DFT results

- Sb2AsS2 [C2/m]: r2SCAN+rVV10 net moment 0.00 μB per formula unit